Simulation summary

Task: estimate the DFT-r2SCAN result for hexagonal Nb₂SiAs (space group P6₃/mmc).
Answer: unit cell volume (8 atoms) 140.1 Å³

Task: estimate the DFT-PBEsol result for Ba2ZrTiO6 (space group Fm-3m).
Answer: volume of the conventional unit cell 539.8 Å³ and number of atoms in the cell 40

Task: estimate the r2SCAN+rVV10 result for trigonal Li₂TeCl₆ (space group P3̄1m).
Answer: unit-cell volume (Z = 1) 207.1 Å³ and volume per atom 23.01 Å³

Task: estimate the DFT-r2SCAN result for tetragonal ZrH₂.
Answer: unit-cell volume 54.90 Å³, number of formula units Z 2 and volume per atom 9.150 Å³